{"formula": "Cu2As", "sg": "P4/nmm", "xc": "mBEEF", "electronic DOS in a window of about ±0.2 eV centered on the Fermi energy [states/eV per atom]": 0.326}
{"formula": "tetragonal Pt3RuSi4Zr2", "sg": "P-4m2", "case": "under 5 GPa pressure", "xc": "DFT (PBEsol)", "electronic DOS in a window of about ±0.2 eV centered on the Fermi energy [states/eV per atom]": 0.332}
{"formula": "hexagonal AgAl3", "sg": "P63/mmc", "xc": "SCAN", "electronic DOS in a window of about ±0.2 eV centered on the Fermi energy [states/eV per atom]": 0.427}
{"formula": "trigonal Hf2S5TaTe", "sg": "P3m1", "case": "biaxially strained by +1.6% in the (0001) plane, cell otherwise fixed", "xc": "r2SCAN meta-GGA", "electronic DOS in a window of about ±0.2 eV centered on the Fermi energy [states/eV per atom]": 0.359}
{"formula": "rhombohedral C3V2Zr2", "sg": "R3m", "xc": "DFT (PBEsol)", "electronic DOS in a window of about ±0.2 eV centered on the Fermi energy [states/eV per atom]": 0.547}
{"formula": "tetragonal Al2CaSi2", "sg": "P4/nmm", "case": "at the lattice parameters of CaGa2Al2", "xc": "r2SCAN+SOC", "electronic DOS in a window of about ±0.2 eV centered on the Fermi energy [states/eV per atom]": 0.493}
{"formula": "CaFeSi2", "sg": "Cmcm", "case": "at 5 GPa", "xc": "DFT (PBEsol)", "electronic DOS in a window of about ±0.2 eV centered on the Fermi energy [states/eV per atom]": 0.738, "largest local magnetic moment (spin contribution) [μB]": 0.413}
{"formula": "Hf2TlC", "sg": "P63/mmc", "xc": "HSE06 hybrid DFT", "electronic DOS in a window of about ±0.2 eV centered on the Fermi energy [states/eV per atom]": 0.168}
{"formula": "tetragonal GaIn4Ti5", "sg": "P4/mmm", "case": "+1.5% uniaxial deformation along [110]", "xc": "DFT-LDA", "electronic DOS in a window of about ±0.2 eV centered on the Fermi energy [states/eV per atom]": 0.876}
{"formula": "IrAuCu2", "sg": "R3m", "xc": "HSE06 hybrid DFT", "electronic DOS in a window of about ±0.2 eV centered on the Fermi energy [states/eV per atom]": 0.451, "average band velocity magnitude at E_F [10⁵ m/s]": 6.161}
{"formula": "tetragonal GaSeZr", "sg": "P4/nmm", "xc": "DFT (PBEsol)", "electronic DOS in a window of about ±0.2 eV centered on the Fermi energy [states/eV per atom]": 0.503, "ħω_p (directional average) [eV]": 4.483, "intraband plasma energy for polarisation parallel to the basal plane [eV]": 5.170, "intraband plasma frequency ω_p (E ∥ c) [eV]": 2.612, "mean ρ_0 × λ over crystal directions [10⁻¹⁶ Ω m²]": 15.50, "ρλ perpendicular to the c-axis [10⁻¹⁶ Ω m²]": 12.44}
{"formula": "Mg4Pt3", "sg": "R-3m", "case": "(0001) surface, 14.1 Å film", "xc": "GAM", "remark": "doubtful", "electronic DOS in a window of about ±0.2 eV centered on the Fermi energy [states/eV per atom]": 0.379}
{"formula": "MgCuF6", "sg": "C2/m", "xc": "WC", "electronic DOS in a window of about ±0.2 eV centered on the Fermi energy [states/eV per atom]": 0.428}
{"formula": "Ti3Ru", "sg": "Immm", "xc": "TPSS", "electronic DOS in a window of about ±0.2 eV centered on the Fermi energy [states/eV per atom]": 1.087, "average band velocity magnitude at E_F [10⁵ m/s]": 2.604}
{"formula": "hexagonal NbPd6V", "sg": "P-6m2", "xc": "DFT-LDA", "electronic DOS in a window of about ±0.2 eV centered on the Fermi energy [states/eV per atom]": 0.804, "spin polarisation of the electronic states near the Fermi level [%]": 16.25, "largest local magnetic moment (spin contribution) [μB]": 1.120}
{"formula": "Ti3Cu3SiGe2", "sg": "P-62m", "case": "on the lattice of Sc3Cu3SiGe2", "xc": "DFT (PBEsol)", "electronic DOS in a window of about ±0.2 eV centered on the Fermi energy [states/eV per atom]": 0.901}
{"formula": "monoclinic Hf2Ir3Ni4", "sg": "C2/m", "case": "at the lattice parameters of Hf2Co3Ni4", "xc": "optPBE-vdW", "electronic DOS in a window of about ±0.2 eV centered on the Fermi energy [states/eV per atom]": 0.751}
{"formula": "monoclinic AgGe2SnTe4", "sg": "P2/m", "case": "+0.75% uniaxial deformation along [010]", "xc": "DFT (PBEsol)", "electronic DOS in a window of about ±0.2 eV centered on the Fermi energy [states/eV per atom]": 0.435, "strain energy [meV per atom]": 0.301, "longitudinal stress in uniaxial tension (+) or compression (−) [GPa]": 0.439}
{"formula": "InMgZn", "case": "(11-20) film, approximately 9 Å thick", "xc": "HSE12+SOC", "remark": "doubtful", "electronic DOS in a window of about ±0.2 eV centered on the Fermi energy [states/eV per atom]": 0.399}
{"formula": "CaNiLiGa", "sg": "R3m", "xc": "rSCAN", "electronic DOS in a window of about ±0.2 eV centered on the Fermi energy [states/eV per atom]": 0.593}
{"formula": "tetragonal BaLaO5Ti2", "sg": "P4/mmm", "xc": "PBEsol+SOC", "electronic DOS in a window of about ±0.2 eV centered on the Fermi energy [states/eV per atom]": 0.376}
{"formula": "tetragonal GeInMn2", "sg": "P4/mmm", "xc": "r2SCAN meta-GGA", "remark": "doubtful: it relaxed to a cell whose proportions differ from the given one's by over 8%", "electronic DOS in a window of about ±0.2 eV centered on the Fermi energy [states/eV per atom]": 0.769, "average band velocity magnitude at E_F [10⁵ m/s]": 4.129, "spin polarisation of the electronic states near the Fermi level [%]": -42.51, "largest local magnetic moment (spin contribution) [μB]": 3.795}
{"formula": "orthorhombic Ba5In2Zn", "sg": "Pbam", "case": "(010) surface plane, 14.1 Å thick", "xc": "r2SCAN+SOC", "electronic DOS in a window of about ±0.2 eV centered on the Fermi energy [states/eV per atom]": 0.745}
{"formula": "NbTa", "sg": "Cmmm", "case": "on the lattice of NbMo", "xc": "mBEEF", "electronic DOS in a window of about ±0.2 eV centered on the Fermi energy [states/eV per atom]": 1.280, "average band velocity magnitude at E_F [10⁵ m/s]": 5.887}
{"formula": "trigonal Ba2LaS3", "sg": "P-3m1", "case": "at the lattice parameters of Ca2LaS3", "xc": "LDA (VWN)", "electronic DOS in a window of about ±0.2 eV centered on the Fermi energy [states/eV per atom]": 0.263}
{"formula": "YRh3B2", "sg": "P6/mmm", "xc": "DFT (PBEsol)", "electronic DOS in a window of about ±0.2 eV centered on the Fermi energy [states/eV per atom]": 0.383, "ħω_p (directional average) [eV]": 4.923, "intraband plasma energy for polarisation parallel to the basal plane [eV]": 2.821, "intraband plasma frequency ω_p (E ∥ c) [eV]": 7.536, "mean ρ_0 × λ over crystal directions [10⁻¹⁶ Ω m²]": 12.45, "ρλ perpendicular to the c-axis [10⁻¹⁶ Ω m²]": 30.81}
{"formula": "hexagonal Ge2Ir6Si", "sg": "P-62m", "xc": "DFT (PBEsol)", "electronic DOS in a window of about ±0.2 eV centered on the Fermi energy [states/eV per atom]": 0.626, "elastic modulus C11 [GPa]": 338.6, "elastic modulus C12 [GPa]": 356.2, "elastic modulus C13 [GPa]": 187.4, "elastic modulus C33 [GPa]": 502.4, "elastic modulus C44 [GPa]": 104.0}
{"formula": "cubic Ir4N", "sg": "Pm-3m", "case": "at the lattice parameters of Co4N", "xc": "DFT-LDA", "electronic DOS in a window of about ±0.2 eV centered on the Fermi energy [states/eV per atom]": 0.886}
{"formula": "tetragonal AgCSc2Sn", "sg": "P4/mmm", "xc": "r2SCAN-L", "electronic DOS in a window of about ±0.2 eV centered on the Fermi energy [states/eV per atom]": 0.388}
{"formula": "trigonal Fe2Ga", "sg": "P-3m1", "xc": "HSE06 hybrid DFT", "electronic DOS in a window of about ±0.2 eV centered on the Fermi energy [states/eV per atom]": 0.265, "spin polarisation of the electronic states near the Fermi level [%]": -10.39, "largest local magnetic moment (spin contribution) [μB]": 2.899}
{"formula": "Ti6AgSn", "sg": "P-6m2", "xc": "r2SCAN meta-GGA", "remark": "doubtful: the average over energy may be far from the value at the Fermi level itself, and can even change the other way", "electronic DOS in a window of about ±0.2 eV centered on the Fermi energy [states/eV per atom]": 1.113}
{"formula": "orthorhombic CSi3", "sg": "Pmn21", "case": "-1% equibiaxial strain in (100)", "xc": "AM05", "electronic DOS in a window of about ±0.2 eV centered on the Fermi energy [states/eV per atom]": 0.096, "strain energy [meV per atom]": 2.655, "direction-averaged in-plane stress σ_ip (positive for tension) [GPa]": -3.059}